Simulation summary

Task: estimate the PBEsol result for hexagonal AlTa2 in P63/mmc.
Answer: theoretical band gap 0.0 eV
In the lab, AlTa2 (P42/mnm) shows a band gap of 0 eV (metallic, no gap).